First-principles data

Sc2GaN3 in Immm by PET-OMAD-S (machine-learned potential) => lowest optical phonon frequency at Γ (imaginary shown as negative) 117.9 cm-1, isotropically averaged linear thermal expansion coefficient (TEC) at room temperature 11.82 ppm/°C, average Grüneisen parameter at room temperature 2.418, heat capacity at room temperature under constant pressure 118.98 J/(mol K), S at 298.15 K 107.70 J/(mol K)